Calculated properties

Formula  Space group  Functional  K_0 [GPa]
TiV2B4  Immm, No. 71  r2SCAN meta-GGA  277
Fe2Rh3BeAl4  P4/mmm, No. 123  r2SCAN meta-GGA  175
Mg2SnN  P63/mmc, No. 194  r2SCAN meta-GGA  73
caesium hydrogen selenate (CsHSeO4)  P21/c, No. 14  r2SCAN meta-GGA  16